We ran r2SCAN+rVV10 on BaSb₂ [P2₁/m] and found that its density is 5.97 g cm⁻³.